DFT results

## SnZrCl6 in R-3
r2SCAN meta-GGA results
unit cell volume (hexagonal axes, 24 atoms): 673.1 Å³